At the r2SCAN with HSE06 band edges level, a N_O center in Ba3 O6 Pt1 Zn1 [R-3c, #167] (in the growth limit that most favours this defect) shows a midgap formation energy of 3.29 eV.

According to r2SCAN, Ti3Sn [Pm-3n] has an unscreened free-carrier plasma energy ħω_p of 2.74 eV, an energy of the lowest plasmon mode of 16.53 eV, a percentage of solar radiation absorbed by an opaque slab of 44 %, a daylight transmittance of a 10 nm film of 23 % and an average interband ε₂ between 800 and 2500 nm of 36.